{"formula": "BiIn3O8Sr2", "sg": "R3m", "xc": "r2SCAN", "n (E ⊥ c)": 2.050, "n (E ∥ c)": 2.004}
{"formula": "CrO6Y2", "sg": "I-42m", "xc": "r2SCAN", "n (E ⊥ c)": 2.022, "n (E ∥ c)": 1.997}
{"formula": "SSe3W2", "sg": "P-6m2", "xc": "r2SCAN and r2SCAN+rVV10", "n (E ⊥ c)": 3.774, "n (E ∥ c)": 2.475}
{"formula": "Be3F9KZn", "sg": "P-6c2", "xc": "r2SCAN", "n (E ⊥ c)": 1.365, "n (E ∥ c)": 1.360}